Simulation summary

CeScSi-type GdTiGe; PBE; K0: 81 GPa
SrBe3O4 (space group P6322); r²SCANh; calculated direct band gap: 5.80 eV; density ρ: 3.67 g/cc
orthorhombic W2O3Cl6 (space group Cmm2, orthorhombic); HSE06; calculated Eg: 2.9 eV
Ta2Ga3 (space group P4/m); PET-MAD-S 1.6 (machine-learned potential); atomic volume: 16 Å^3/atom
trigonal BaNbO2N (space group P3121, trigonal); PBE; atomic volume: 14 Å^3/atom
WSeTe (space group P63mc), sheet, 4 layers; r²SCAN+D3(BJ); cleavage energy Ecl: 0.6 J/m2
ZrWN (space group P4/nmm); PET-MAD-S 1.6 (machine-learned potential); atomic volume: 14 Å^3/atom
tetragonal NbV2O6 (space group P42/mnm, tetragonal); r2SCAN; atomic volume: 11 Å^3/atom
CdGeO3 perovskite (space group Pnma, orthorhombic); r2SCAN; total magnetic moment per atom: 0.0 μ_B/atom
elpasolite Cs2NaScF6; PBEsol; K0: 40 GPa
rhombohedral ordered In0.5Ga0.5P (space group R-3m, rhombohedral); r2SCAN; atomic volume: 19 Å^3/atom
tetragonal SiO(SO4) (space group I422, tetragonal), start: r²SCAN; GW (G0W0 from r²SCAN); calculated Eg: 10.1 eV